{"formula": "CCoGe₂MnY₂", "sg": "Cm, no. 8", "xc": "r2SCAN", "EFG tensor eigenvalue Vzz for Mn [×10²¹ V/m²]": -5.04, "asymmetry parameter of the electric field gradient at Mn": 0.08, "magnitude of the Mn quadrupole coupling constant [MHz]": 40.2, "highest-frequency Mn NQR line [MHz]": 12.1, "EFG tensor eigenvalue Vzz for Co [×10²¹ V/m²]": -1.87, "asymmetry parameter of the electric field gradient at Co": 0.52}
{"formula": "CeCu₂NpO₂S₂", "sg": "P4mm, no. 99", "xc": "r2SCAN", "EFG tensor eigenvalue Vzz for Cu [×10²¹ V/m²]": 0.67, "asymmetry parameter of the electric field gradient at Cu": 0.35, "magnitude of the Cu quadrupole coupling constant [MHz]": 3.56, "highest-frequency Cu NQR line [MHz]": 1.82, "EFG tensor eigenvalue Vzz for O [×10²¹ V/m²]": 0.85, "asymmetry parameter of the electric field gradient at O": 0.46}
{"formula": "CaPd₇Te₂", "sg": "I4/mmm, no. 139", "xc": "r2SCAN", "EFG tensor eigenvalue Vzz for Ca [×10²¹ V/m²]": 0.22, "asymmetry parameter of the electric field gradient at Ca": 0.00, "magnitude of the Ca quadrupole coupling constant [MHz]": 0.222, "highest-frequency Ca NQR line [MHz]": 0.048, "EFG tensor eigenvalue Vzz for Te [×10²¹ V/m²]": 4.92, "asymmetry parameter of the electric field gradient at Te": 0.00}
{"formula": "antiperovskite InNNd₃", "sg": "Pm3̄m, no. 221", "xc": "r2SCAN", "EFG tensor eigenvalue Vzz for In [×10²¹ V/m²]": 0.00, "EFG tensor eigenvalue Vzz for N [×10²¹ V/m²]": 0.00}
{"formula": "Mo₇W", "sg": "R3̄m, no. 166", "xc": "r2SCAN", "EFG tensor eigenvalue Vzz for W [×10²¹ V/m²]": -1.85, "asymmetry parameter of the electric field gradient at W": 0.00}
{"formula": "FN₃O₂S₄", "sg": "P2₁/c, no. 14", "xc": "r2SCAN+rVV10", "EFG tensor eigenvalue Vzz for F [×10²¹ V/m²]": 23.7, "asymmetry parameter of the electric field gradient at F": 0.04}
{"formula": "CuNbPtRh", "sg": "I4̄m2, no. 119", "xc": "r2SCAN", "EFG tensor eigenvalue Vzz for Cu [×10²¹ V/m²]": -2.92, "asymmetry parameter of the electric field gradient at Cu": 0.00, "magnitude of the Cu quadrupole coupling constant [MHz]": 15.5, "highest-frequency Cu NQR line [MHz]": 7.76}
{"formula": "In₅Ir₆Mn", "sg": "Cmmm, no. 65", "xc": "r2SCAN", "EFG tensor eigenvalue Vzz for Mn [×10²¹ V/m²]": 0.13, "magnitude of the Mn quadrupole coupling constant [MHz]": 1.01, "highest-frequency Mn NQR line [MHz]": 0.276}
{"formula": "CNPTi₃", "sg": "P3̄m1, no. 164", "xc": "r2SCAN", "EFG tensor eigenvalue Vzz for C [×10²¹ V/m²]": 0.38, "asymmetry parameter of the electric field gradient at C": 0.00, "EFG tensor eigenvalue Vzz for P [×10²¹ V/m²]": -3.37, "asymmetry parameter of the electric field gradient at P": 0.00, "EFG tensor eigenvalue Vzz for N [×10²¹ V/m²]": 0.09, "asymmetry parameter of the electric field gradient at N": 0.00}
{"formula": "CoSe₈Ti₄", "sg": "C2/m, no. 12", "xc": "r2SCAN", "EFG tensor eigenvalue Vzz for Co [×10²¹ V/m²]": 2.04, "asymmetry parameter of the electric field gradient at Co": 0.07, "magnitude of the Co quadrupole coupling constant [MHz]": 20.8, "highest-frequency Co NQR line [MHz]": 4.45}
{"formula": "BPd₂Rh₄Zr₂", "sg": "I4/mmm, no. 139", "xc": "r2SCAN", "EFG tensor eigenvalue Vzz for Pd [×10²¹ V/m²]": -3.83, "asymmetry parameter of the electric field gradient at Pd": 0.00, "magnitude of the Pd quadrupole coupling constant [MHz]": 61.2, "highest-frequency Pd NQR line [MHz]": 18.4, "EFG tensor eigenvalue Vzz for B [×10²¹ V/m²]": 0.56, "asymmetry parameter of the electric field gradient at B": 0.00}
{"formula": "FePdSb₂Zr₂", "sg": "I4̄2d, no. 122", "xc": "r2SCAN", "EFG tensor eigenvalue Vzz for Zr [×10²¹ V/m²]": -2.42, "asymmetry parameter of the electric field gradient at Zr": 0.81, "magnitude of the Zr quadrupole coupling constant [MHz]": 10.3, "highest-frequency Zr NQR line [MHz]": 2.81, "EFG tensor eigenvalue Vzz for Fe [×10²¹ V/m²]": 0.44, "asymmetry parameter of the electric field gradient at Fe": 0.00}
{"formula": "AcBBaS₄", "sg": "P2₁/m, no. 11", "xc": "r2SCAN", "EFG tensor eigenvalue Vzz for B [×10²¹ V/m²]": 0.41, "asymmetry parameter of the electric field gradient at B": 0.89, "magnitude of the B quadrupole coupling constant [MHz]": 0.406, "highest-frequency B NQR line [MHz]": 0.228}
{"formula": "DyRhZn", "sg": "Pnma, no. 62", "xc": "r2SCAN", "EFG tensor eigenvalue Vzz for Rh [×10²¹ V/m²]": -7.98, "asymmetry parameter of the electric field gradient at Rh": 0.76, "EFG tensor eigenvalue Vzz for Zn [×10²¹ V/m²]": -2.41, "asymmetry parameter of the electric field gradient at Zn": 0.32, "magnitude of the Zn quadrupole coupling constant [MHz]": 7.12, "highest-frequency Zn NQR line [MHz]": 2.10}
{"formula": "KLiO₅Si₂", "sg": "P2₁, no. 4", "xc": "r2SCAN", "EFG tensor eigenvalue Vzz for K [×10²¹ V/m²]": -1.93, "asymmetry parameter of the electric field gradient at K": 0.64, "magnitude of the K quadrupole coupling constant [MHz]": 2.81, "highest-frequency K NQR line [MHz]": 1.50, "EFG tensor eigenvalue Vzz for Li [×10²¹ V/m²]": 0.20, "asymmetry parameter of the electric field gradient at Li": 0.63}
{"formula": "MgMn₆Nb₄O₁₈", "sg": "P3, no. 143", "xc": "r2SCAN+U", "EFG tensor eigenvalue Vzz for Mg [×10²¹ V/m²]": 0.55, "asymmetry parameter of the electric field gradient at Mg": 0.00, "magnitude of the Mg quadrupole coupling constant [MHz]": 2.64, "highest-frequency Mg NQR line [MHz]": 0.792}
{"formula": "BaP₃Rh₅", "sg": "Cmcm, no. 63", "xc": "r2SCAN", "EFG tensor eigenvalue Vzz for Ba [×10²¹ V/m²]": 7.45, "asymmetry parameter of the electric field gradient at Ba": 0.46, "magnitude of the Ba quadrupole coupling constant [MHz]": 42.5, "highest-frequency Ba NQR line [MHz]": 22.0}
{"formula": "Hf2V4Ga3C3", "sg": "C2/c", "xc": "r2SCAN", "EFG tensor eigenvalue Vzz for Hf [×10²¹ V/m²]": 4.43, "asymmetry parameter of the electric field gradient at Hf": 0.85, "magnitude of the Hf quadrupole coupling constant [MHz]": 361, "highest-frequency Hf NQR line [MHz]": 71.3}
{"formula": "Sr6N2Te3", "sg": "I4/mmm", "xc": "r2SCAN+rVV10", "EFG tensor eigenvalue Vzz for N [×10²¹ V/m²]": -0.077, "asymmetry parameter of the electric field gradient at N": 0.00, "magnitude of the N quadrupole coupling constant [MHz]": 0.038, "highest-frequency N NQR line [MHz]": 0.029}
{"formula": "Ti5Rh4Ga", "sg": "P4/mmm", "xc": "r2SCAN", "EFG tensor eigenvalue Vzz for Ga [×10²¹ V/m²]": -2.02, "asymmetry parameter of the electric field gradient at Ga": 0.00, "magnitude of the Ga quadrupole coupling constant [MHz]": 8.36, "highest-frequency Ga NQR line [MHz]": 4.18}
{"formula": "NbZn₇", "sg": "Fm3̄m, no. 225", "xc": "r2SCAN", "EFG tensor eigenvalue Vzz for Nb [×10²¹ V/m²]": 0.00}
{"formula": "PdV₂W", "sg": "Cmmm, no. 65", "xc": "r2SCAN", "EFG tensor eigenvalue Vzz for V [×10²¹ V/m²]": -1.39, "asymmetry parameter of the electric field gradient at V": 0.37, "magnitude of the V quadrupole coupling constant [MHz]": 1.75, "highest-frequency V NQR line [MHz]": 0.370, "EFG tensor eigenvalue Vzz for W [×10²¹ V/m²]": -7.03, "asymmetry parameter of the electric field gradient at W": 0.17}
{"formula": "AlCr₄LiS₈", "sg": "F4̄3m, no. 216", "xc": "r2SCAN", "EFG tensor eigenvalue Vzz for Li [×10²¹ V/m²]": 0.00, "EFG tensor eigenvalue Vzz for Al [×10²¹ V/m²]": 0.082, "asymmetry parameter of the electric field gradient at Al": 0.00, "magnitude of the Al quadrupole coupling constant [MHz]": 0.291, "highest-frequency Al NQR line [MHz]": 0.087, "EFG tensor eigenvalue Vzz for Cr [×10²¹ V/m²]": -0.56}
{"formula": "Hf2Ta4Ga3C3", "sg": "C2/c", "xc": "r2SCAN", "EFG tensor eigenvalue Vzz for Hf [×10²¹ V/m²]": 5.37, "asymmetry parameter of the electric field gradient at Hf": 0.47, "magnitude of the Hf quadrupole coupling constant [MHz]": 438, "highest-frequency Hf NQR line [MHz]": 91.6}